DFT results

| compound | space group | case | theory | result |
|---|---|---|---|---|
| Ba2Pd2Al3 | C2/m | neutral aluminum vacancy, Wyckoff position 4i (0.16, 0, 0.43), Al-rich limit | DFT (r2SCAN) | formation energy before relaxation 1.84 eV; change in total magnetization 0.0 μ_B |
| Fe(H2PO2)3 | R-3 | - | r2SCAN+rVV10 | rms vibrational amplitude of oxygen in the c direction at 298 K 0.103 Å; square root of the mean-square displacement (MSD) of O along an axis normal to c at 298 K 0.138 Å |
| Sr2CrNpS6 | P2_1/c | - | DFT (r2SCAN) | centre of gravity of the occupied S 3p states with respect to the top of the valence band -2.18 eV |
| BaIrSn3 | I4mm | - | DFT (r2SCAN) | compression modulus 73 GPa |
| ZnBe2Te3 | Cc | temperature: 300, mass of: Zn, mass: 24.3 | Boltzmann equation in r2SCAN+rVV10, with Zn's mass set to 24.3 | off-diagonal share of the phonon thermal conductivity at 300 K from r2SCAN Boltzmann transport with one atomic species assigned a different mass 0.41 %; four-phonon scattering fraction for heat-carrying modes at 300 K from the Boltzmann transport equation with r2SCAN and an altered atomic mass for one element 15.1 %; κ-weighted median phonon MFP at 300 K with mass substitution on one element (Boltzmann transport, r2SCAN meta-GGA) 152.5 nm; κph,a (300 K, r2SCAN BTE, modified mass for one atomic species) 35.16 W/m·K; b-axis lattice thermal conductivity at 300 K (BTE, r2SCAN) with the atomic mass of one element changed 30.75 W/m·K; lattice thermal conductivity along the c axis at 300 K (BTE, r2SCAN, one element's mass modified) 34.16 W/m·K |
| Sc2MgIr4Ga | P4/mmm | - | DFT (r2SCAN) | lightness (L*) 80; a* (CIELAB colour) 0.00; CIELAB b* (+ yellow, − blue) 16; CIELAB chroma C* 16 |
| Ni3CuC | Pm-3m | - | DFT (r2SCAN) | maximum local magnetic moment 0.26 μ_B; magnetisation μ0M 0.20 T; unsigned degree of spin polarisation at EF 53 %; E(lowest non-FM order) − E(FM) 11 meV per magnetic atom |
| Rb5PtO2Se | P4/mmm | - | r2SCAN+rVV10 | energy offset ΔE to the next same-spin valence band 0.25 eV |